Computed values

formula & space group & method & remark & result \\
\hline
rhombohedral HfTiBS & R3m & HISS & - & conventional cell volume (hexagonal axes) 172.6 Å³; number of atoms in the cell 12 \\
tetragonal CaFeCoP2 & I-4m2 & r2SCAN & doubtful: it relaxed to a cell whose proportions differ from the given one's by over 8% & cell volume (Z = 2) 148.3 Å³; volume per atom 14.83 Å³ \\
Zr3TiO & Pm-3m & WC & - & volume of the unit cell 87.47 Å³; number of formula units Z 1; volume per atom 17.49 Å³ \\
cubic Sm2Mn2O7 & Fd-3m & PBE+U & - & unit cell volume (Z = 8) 1056 Å³ \\